{"formula": "orthorhombic In7Pb5", "sg": "Pmm2", "case": "biaxially strained by +2.25% in the (001) plane, cell otherwise fixed", "xc": "HSE", "electronic density of states near the Fermi level (within about 0.4 eV) [states/eV per atom]": 0.436, "mean in-plane stress (negative in compression) [GPa]": 1.776}
{"formula": "ReGe2", "sg": "C2/m", "xc": "r²SCAN", "imaginary part of the interband dielectric function at 0.5 eV": 28, "imaginary part of the interband dielectric function at 0.75 eV": 21, "imaginary part of the interband dielectric function at 1 eV": 16, "imaginary part of the interband dielectric function at 1.25 eV": 14, "imaginary part of the interband dielectric function at 1.5 eV": 13, "imaginary part of the interband dielectric function at 2 eV": 12}
{"formula": "C11H18O3", "sg": "P21", "xc": "r2SCAN+rVV10", "electron DOS mass mde [m0]": 4.5, "Nc at 300 K [cm⁻³]": 2.4e+20, "gap to the next-higher conduction band [eV]": 0.20, "effective hole mass [m0]": 18, "hole DOS mass mdh [m0]": 13, "effective density of states at the valence band edge at 300 K [cm⁻³]": 1.2e+21}
{"formula": "monoclinic TiGe5", "sg": "C2/m", "xc": "r²SCAN", "density ρ [g/cm³]": 5.54, "energy relative to competing phases [meV per atom]": 78, "atomization energy per atom [eV per atom]": 4.16, "DOS at the Fermi level [per eV per atom]": 0.20}
{"formula": "HfNCl on Sb2Te3", "xc": "r2SCAN+rVV10 with HSE06 band edges", "remark": "this method failed a lab check: barrier for holes", "valence band offset ΔEv (positive if lower in HfNCl) [eV]": 2.31}
{"formula": "orthorhombic Ca3RhPd", "sg": "Fmmm", "xc": "r²SCAN", "imaginary part of the interband dielectric function at 3 eV": 8.2, "imaginary part of the interband dielectric function at 5 eV": 4.8}
{"formula": "GdTe3", "sg": "Cmcm", "xc": "r2SCAN+rVV10", "strain ε of the layer when freed from the bulk [%]": 0.0, "repeat distance per layer in the bulk [Å]": 12.93, "shortest interatomic distance between layers [Å]": 4.32}
{"formula": "Hf2FePdP2", "sg": "P-4m2", "xc": "PET-OMat-S (machine-learned potential)", "cell volume per atom [Å³/atom]": 16.7}
{"formula": "monoclinic Li4CoPdO6", "sg": "C2", "xc": "r2SCAN+U", "electron DOS mass mde [m0]": 12, "Nc at 300 K [cm⁻³]": 1.1e+21, "energy difference from the first conduction band to the next with the same spin [eV]": 0.12, "effective hole mass [m0]": 3.2, "hole DOS mass mdh [m0]": 3.1, "effective density of states at the valence band edge at 300 K [cm⁻³]": 1.3e+20}
{"formula": "orthorhombic LuIrSi", "sg": "Pnma", "xc": "HSE06+SOC", "undoped electrical conductivity over relaxation time at 300 K [×10¹⁸ per Ω m s]": 71, "undoped electrical conductivity over relaxation time at 600 K [×10¹⁸ per Ω m s]": 73, "undoped electrical conductivity over relaxation time at 900 K [×10¹⁸ per Ω m s]": 76}
{"formula": "cubic ZnSnF6", "sg": "Fm-3m", "xc": "PET-MAD-S 1.6 (machine-learned potential)", "minimum optical phonon frequency ω_min at the Γ point (imaginary modes negative) [cm^-1]": -70.51}
{"formula": "Sc4C3 (110) [I-43d]/BaF2 (110) [Fm-3m] interface", "xc": "r2SCAN+rVV10", "closest atomic contact across the interface [Å]": 2.16, "interface dipole Δ [eV]": 1.98}
{"formula": "hexagonal BaCaAu4", "sg": "P6/mmm", "xc": "r²SCAN", "size of the Ca NMR quadrupolar coupling CQ [MHz]": 1.22, "highest nuclear quadrupole resonance frequency of calcium [MHz]": 0.262}
{"formula": "CaLaY4", "sg": "C2/m", "xc": "r²SCAN", "shear modulus μ [GPa]": 21.6, "elastic modulus (E) [GPa]": 53.0, "Poisson's ratio (μ)": 0.23, "density ρ [g/cm³]": 4.18, "bulk modulus under hydrostatic loading [GPa]": 32.7, "universal elastic anisotropy index": 0.31}
{"formula": "double perovskite Cs2NaSbCl6", "sg": "Fm-3m", "case": "neutral Cl vacancy, supercell of 40 atoms", "xc": "DFT-LDA", "remark": "doubtful", "calculated widest gap in the density of states around EF [eV]": 1.624}
{"formula": "orthorhombic Sr2PN3", "sg": "Cmcm", "xc": "r²SCAN", "average Sr Bader charge [e]": 1.50, "average P Bader charge [e]": 3.49, "average N Bader charge [e]": -2.16}
{"formula": "hexagonal Pt3Sb", "sg": "P63/mmc", "case": "in the Rh3Sb lattice", "xc": "WC", "electronic density of states near the Fermi level (within about 0.2 eV) [states/eV per atom]": 0.610}
{"formula": "orthorhombic Ba2BiInTe5", "sg": "Cmc21", "xc": "r2SCAN shifted to the HSE06 gap+SOC", "static refractive index n(0)": 3.18, "high-frequency dielectric constant ε∞": 10.1, "real refractive index (589 nm)": 3.67, "long-wavelength refractive-index anisotropy": 0.342, "birefringence (λ = 589 nm)": 0.244, "lowest photon energy with direct absorption coefficient α_dir ≥ 1 μm⁻¹ [eV]": 1.30}
{"formula": "orthorhombic Ho4NiRh3", "sg": "Pmmm", "xc": "r²SCAN", "shear modulus μ [GPa]": 38, "elastic modulus (E) [GPa]": 103}
{"formula": "orthorhombic CaRh2Ga3", "sg": "Cmcm", "xc": "r²SCAN", "average Ca Bader charge [e]": 1.41, "average Rh Bader charge [e]": -0.91, "average Ga Bader charge [e]": 0.14}
{"formula": "Si2(CN2)N2", "sg": "Aea2", "case": "N on Si's site", "xc": "r2SCAN with HSE06 band edges", "unpaired electron count at charge +1": 0.00, "unpaired electron count at charge 0": 1, "unpaired electron count at charge -1": 0.00, "unpaired electron count at charge -2": 1, "unpaired electron count at charge -3": 0.00}
{"formula": "AgTaF6", "sg": "P42/mcm", "xc": "r²SCAN", "elastic stiffness constant C11 [GPa]": 54.7, "elastic stiffness constant C12 [GPa]": 37.8, "elastic stiffness constant C13 [GPa]": 32.3, "elastic stiffness constant C33 [GPa]": 52.0, "elastic stiffness constant C44 [GPa]": 1.0, "elastic stiffness constant C66 [GPa]": 8.5}
{"formula": "LiFeO6Cl", "sg": "P312", "xc": "r²SCAN", "net spin moment [Bohr magnetons per atom]": 0.22}
{"formula": "CuMg(SeO3)2", "sg": "C2/m", "case": "at 600 K", "xc": "r²SCAN", "cubic-to-harmonic force ratio in percent at classical thermal displacements": 23, "Γ_4ph as a percentage of Γ_total for heat-carrying phonons": 13, "coherences' conductivity κC as a percentage of total lattice thermal conductivity": 11}
{"formula": "monoclinic K3SnF7", "sg": "Cm", "xc": "r²SCAN", "2p-projected electron count per F site in the occupied bands": 5.7, "DOS-weighted average of E − E_VBM over occupied F 2p states [eV]": -1.83}
{"formula": "triclinic BaZnSi3O8", "sg": "P-1", "case": "mobile holes (h⁺)", "xc": "HSE06+SOC", "remark": "The holes are so heavy that they may hop rather than move in bands, which the calculation assumes", "max. power factor/τ (T = 300 K) [×10¹⁰ W/(m K² s)]": 5.5, "max. power factor/τ (T = 600 K) [×10¹⁰ W/(m K² s)]": 5.8, "max. power factor/τ (T = 900 K) [×10¹⁰ W/(m K² s)]": 5.5}
{"formula": "amorphous La2O3", "case": "interstitial Cl, average over sites", "xc": "HSE", "remark": "this method failed its lab check; a learned potential made the glass", "acceptor ionization energy (0/-) [eV]": 0.91, "Ec − ε(0/-) [eV]": 3.86}
{"formula": "triclinic KTc2Cl11", "sg": "P-1", "xc": "r2SCAN+rVV10", "average K Bader charge [e]": 0.88, "average Tc Bader charge [e]": 1.78, "average Cl Bader charge [e]": -0.40}
{"formula": "C10H23NOZn", "sg": "P-1", "xc": "r2SCAN+rVV10", "shear modulus μ [GPa]": 4.8, "elastic modulus (E) [GPa]": 12.5, "Poisson's ratio (μ)": 0.30, "density ρ [g/cm³]": 1.39, "bulk modulus under hydrostatic loading [GPa]": 10.3, "universal elastic anisotropy index": 1.8}
{"formula": "cubic Lu2NiZn", "sg": "Fm-3m", "xc": "r²SCAN", "density ρ [g/cm³]": 10.33, "average nearest-neighbor distance [Å]": 2.914, "a [Å]": 6.729, "mean Lu-site bond distance (CN = 8) [Å]": 2.914}
{"formula": "rhombohedral Sc4Rh2CuAu", "sg": "R-3m", "xc": "r²SCAN", "shortest Sc–Cu distance [Å]": 2.77, "shortest Sc–Rh distance [Å]": 2.77, "shortest Sc–Au distance [Å]": 2.85}
{"formula": "rhombohedral GaTe", "sg": "R3m", "xc": "HSE06+SOC", "Seebeck coefficient α at 900 K without doping [μV/K]": -78}